{"compound": "Ga2ZrSc2", "space_group": "P4/mbm, tetragonal", "method": "r2SCAN meta-GGA", "interband ε2 (0.5 eV)": 53, "interband ε2 (0.75 eV)": 37, "interband ε2 (1 eV)": 23, "interband ε2 (1.25 eV)": 20, "interband ε2 (1.5 eV)": 19, "interband ε2 (2 eV)": 11}
{"compound": "Au4Pd8La", "space_group": "I4/mmm, tetragonal", "method": "r2SCAN meta-GGA", "interband ε2 (3 eV)": 15, "interband ε2 (5 eV)": 4.8}
{"compound": "YLa4S4", "space_group": "I4/m, tetragonal", "method": "r2SCAN+rVV10", "interband ε2 (0.5 eV)": 58, "interband ε2 (0.75 eV)": 41, "interband ε2 (1 eV)": 23, "interband ε2 (1.25 eV)": 12, "interband ε2 (1.5 eV)": 8.0, "interband ε2 (2 eV)": 4.1}
{"compound": "ZrIrPdAl", "space_group": "F-43m", "method": "r2SCAN meta-GGA", "interband ε2 (3 eV)": 12, "interband ε2 (5 eV)": 15}
{"compound": "Bi4Au2Pd9", "space_group": "P-3m1, trigonal", "method": "r2SCAN meta-GGA", "interband ε2 (3 eV)": 14, "interband ε2 (5 eV)": 6.7}
{"compound": "InNiBa", "space_group": "C2/m, monoclinic", "method": "r2SCAN meta-GGA", "interband ε2 (3 eV)": 8.8, "interband ε2 (5 eV)": 4.3}
{"compound": "GaZn2RuSr", "space_group": "P4/mmm, tetragonal", "method": "r2SCAN meta-GGA", "interband ε2 (3 eV)": 8.3, "interband ε2 (5 eV)": 9.7}
{"compound": "Cu2YS3", "space_group": "C2/m, monoclinic", "method": "r2SCAN meta-GGA", "interband ε2 (0.5 eV)": 23, "interband ε2 (0.75 eV)": 7.6, "interband ε2 (1 eV)": 2.8, "interband ε2 (1.25 eV)": 2.1, "interband ε2 (1.5 eV)": 2.2, "interband ε2 (2 eV)": 1.2}